- Pd₆Zn₂As (space group P4₂/mnm, No. 136): r2SCAN interband part of Im ε(ω) at a photon energy of 0.5 eV 89, interband part of Im ε(ω) at a photon energy of 0.75 eV 50, interband part of Im ε(ω) at a photon energy of 1 eV 27, interband part of Im ε(ω) at a photon energy of 1.25 eV 22, interband part of Im ε(ω) at a photon energy of 1.5 eV 21, interband part of Im ε(ω) at a photon energy of 2 eV 18
- BaPdP (space group P213): r2SCAN interband part of Im ε(ω) at a photon energy of 0.5 eV 52, interband part of Im ε(ω) at a photon energy of 0.75 eV 38, interband part of Im ε(ω) at a photon energy of 1 eV 14, interband part of Im ε(ω) at a photon energy of 1.25 eV 5.7, interband part of Im ε(ω) at a photon energy of 1.5 eV 4.8, interband part of Im ε(ω) at a photon energy of 2 eV 17
- Ta₂NbRh (space group P4₂/mmc, No. 131): r2SCAN interband part of Im ε(ω) at a photon energy of 3 eV 18, interband part of Im ε(ω) at a photon energy of 5 eV 10
- Sr2CuO4 (space group I4/mmm): r2SCAN interband part of Im ε(ω) at a photon energy of 0.5 eV 12, interband part of Im ε(ω) at a photon energy of 0.75 eV 6.4, interband part of Im ε(ω) at a photon energy of 1 eV 4.1, interband part of Im ε(ω) at a photon energy of 1.25 eV 5.2, interband part of Im ε(ω) at a photon energy of 1.5 eV 6.5, interband part of Im ε(ω) at a photon energy of 2 eV 5.1
- Sc₄Ag₂GaAl (space group R-3m, No. 166): r2SCAN interband part of Im ε(ω) at a photon energy of 0.5 eV 68, interband part of Im ε(ω) at a photon energy of 0.75 eV 23, interband part of Im ε(ω) at a photon energy of 1 eV 17, interband part of Im ε(ω) at a photon energy of 1.25 eV 18, interband part of Im ε(ω) at a photon energy of 1.5 eV 19, interband part of Im ε(ω) at a photon energy of 2 eV 16
- Y₂MgNi₂ (space group Immm, No. 71): r2SCAN interband part of Im ε(ω) at a photon energy of 3 eV 13, interband part of Im ε(ω) at a photon energy of 5 eV 4.2
- Ba₂AgAl₄Ge₃ (space group P-4m2, No. 115): r2SCAN interband part of Im ε(ω) at a photon energy of 3 eV 17, interband part of Im ε(ω) at a photon energy of 5 eV 6.3
- VPt₅Ge (space group P4/mmm, No. 123): r2SCAN interband part of Im ε(ω) at a photon energy of 3 eV 25, interband part of Im ε(ω) at a photon energy of 5 eV 7.6
- Ca₅Pd₂Au (space group I4/mcm, No. 140): r2SCAN interband part of Im ε(ω) at a photon energy of 0.5 eV 75, interband part of Im ε(ω) at a photon energy of 0.75 eV 41, interband part of Im ε(ω) at a photon energy of 1 eV 29, interband part of Im ε(ω) at a photon energy of 1.25 eV 22, interband part of Im ε(ω) at a photon energy of 1.5 eV 18, interband part of Im ε(ω) at a photon energy of 2 eV 11
- ScMnCoB2 (space group I-4m2): r2SCAN interband part of Im ε(ω) at a photon energy of 3 eV 15, interband part of Im ε(ω) at a photon energy of 5 eV 7.6
- SrBiSb (space group Cmcm): r2SCAN+rVV10 interband part of Im ε(ω) at a photon energy of 3 eV 9.2, interband part of Im ε(ω) at a photon energy of 5 eV 7.2
- Sc₆As₂TeS₃ (space group C2/m, No. 12): r2SCAN interband part of Im ε(ω) at a photon energy of 0.5 eV 63, interband part of Im ε(ω) at a photon energy of 0.75 eV 22, interband part of Im ε(ω) at a photon energy of 1 eV 8.5, interband part of Im ε(ω) at a photon energy of 1.25 eV 6.1, interband part of Im ε(ω) at a photon energy of 1.5 eV 5.1, interband part of Im ε(ω) at a photon energy of 2 eV 6.3
- ordered Ta₀.₅Nb₀.₅Pd₂ (space group Pmmm, No. 47): r2SCAN interband part of Im ε(ω) at a photon energy of 3 eV 20, interband part of Im ε(ω) at a photon energy of 5 eV 11
- V₉Cu (space group Cmmm, No. 65): r2SCAN interband part of Im ε(ω) at a photon energy of 0.5 eV 100, interband part of Im ε(ω) at a photon energy of 0.75 eV 39, interband part of Im ε(ω) at a photon energy of 1 eV 29, interband part of Im ε(ω) at a photon energy of 1.25 eV 23, interband part of Im ε(ω) at a photon energy of 1.5 eV 19, interband part of Im ε(ω) at a photon energy of 2 eV 20
- Ni₄Zn₃Ga₂ (space group C2/m, No. 12): r2SCAN interband part of Im ε(ω) at a photon energy of 3 eV 10, interband part of Im ε(ω) at a photon energy of 5 eV 9.9
- LaMgAg2Al (space group I-4m2): r2SCAN interband part of Im ε(ω) at a photon energy of 0.5 eV 80, interband part of Im ε(ω) at a photon energy of 0.75 eV 54, interband part of Im ε(ω) at a photon energy of 1 eV 25, interband part of Im ε(ω) at a photon energy of 1.25 eV 18, interband part of Im ε(ω) at a photon energy of 1.5 eV 13, interband part of Im ε(ω) at a photon energy of 2 eV 12